Calculated properties

Al1 Cr1 (P4/nmm) | r²SCAN | absorption of a small sphere in water (400 to 700 nm) 7.8 μm²/μm³ | absorption of a small sphere in water (700 to 1350 nm) 2.2 μm²/μm³
BaIrZnGa2 (P4/mmm) | r²SCAN | absorption of a small sphere in water (400 to 700 nm) 9.5 μm²/μm³ | absorption of a small sphere in water (700 to 1350 nm) 3.6 μm²/μm³
Ag1 Au1 Zn1 (Cm) | r²SCAN | absorption of a small sphere in water (400 to 700 nm) 24 μm²/μm³ | absorption of a small sphere in water (700 to 1350 nm) 1.0 μm²/μm³
In2Ga6Sn (P-3m1) | r²SCAN | absorption of a small sphere in water (400 to 700 nm) 4.1 μm²/μm³ | absorption of a small sphere in water (700 to 1350 nm) 1.2 μm²/μm³